Computed values

When hexagonal La₂O₃ (space group P3̄m1) (T = 300 K) is calculated with r2SCAN, the lattice thermal conductivity is 3.9 W/(m K), the isotopically pure lattice thermal conductivity is 3.9 W/(m K), the lattice thermal conductivity in 100 nm grains is 3.1 W/(m K), the lattice thermal diffusivity is 1.8 mm²/s, the isochoric heat capacity is 2.18 MJ/(m³ K) and the heat capacity weighted anharmonic linewidth percent of frequency is 3.9.